Simulation summary

Task: estimate the r2SCAN meta-GGA result for scandium indium aluminum nitride (Sc2InAlN4) in P3m1.
Answer: cell volume V 109.2 Å³, number of formula units Z 1 and volume per atom 13.65 Å³

Task: estimate the r2SCAN meta-GGA result for BiAlO3 in Pcca.
Answer: cell volume V (20 atoms) 267.0 Å³

Task: estimate the r2SCAN meta-GGA result for MoNaO5Sb in P2_1/c.
Answer: cell volume V (32 atoms) 513.6 Å³ and volume per atom 16.05 Å³

Task: estimate the optB88-vdW result for intermetallic SrAgPt2Sn in I-4m2.
Answer: cell volume V 225.4 Å³ and number of atoms in the cell 10

Task: estimate the vdW-DF-cx result for Bi4Te3S3 in R3m.
Answer: cell volume V (hexagonal axes) 885.0 Å³, number of atoms in the cell 30 and volume per atom 29.50 Å³

Q: What does DFT (PBEsol) give for intermetallic Ba10InAl10Pb in Pmm2?
A: The cell volume V is 688.7 Å³, the number of formula units Z is 1 and the volume per atom is 31.30 Å³.

Q: What does r2SCAN meta-GGA give for BaZrN2 in R-3m?
A: The cell volume V (hexagonal axes) is 191.1 Å³, the number of atoms in the cell is 12 and the volume per atom is 15.93 Å³.

Task: estimate the r2SCAN+rVV10 result for CdInSbTe in Cc.
Answer: cell volume V (Z = 4) 557.0 Å³

Task: estimate the PET-OMAD-S (machine-learned potential) result for Zr3Bi2Ga in Cmcm.
Answer: cell volume V 552.0 Å³ and number of formula units Z 4

Task: estimate the AM05 result for BeCd2MgSe3Te in Cm.
Answer: cell volume V (Z = 2) 418.4 Å³

Task: estimate the r2SCAN meta-GGA result for MgPt2 in Fd-3m.
Answer: cell volume V (24 atoms) 414.5 Å³

Q: What does r2SCAN+U give for F3Fe7O9 in P1?
A: The cell volume V (Z = 1) is 199.1 Å³.